* cubic GeIn7IrO8 [F-43m]: r²SCAN net magnetisation per formula unit 0.00 Bohr magnetons
* tetragonal KNSe2V2 [P4/mmm]: r²SCAN net magnetisation per formula unit 0.00 Bohr magnetons
* tetragonal copper ferrite [P4122]: r²SCAN+U net magnetisation per formula unit 1.00 Bohr magnetons
* orthorhombic Ca2O4Ti [Pbam]: r²SCAN net magnetisation per formula unit 0.00 Bohr magnetons
* tetragonal CrO6Re2 [P42/mnm]: GGA-PBE net magnetisation per formula unit 0.00 Bohr magnetons
* trigonal HfO6TiW [P312]: r²SCAN (remark: another spin order may be lower) net magnetisation per formula unit 2.00 Bohr magnetons
* trigonal FKO2Ta [P3121]: r²SCAN net magnetisation per formula unit 0.00 Bohr magnetons
* tetragonal CoNb4Si [P4/mcc]: GGA-PBEsol net magnetisation per formula unit 0.00 Bohr magnetons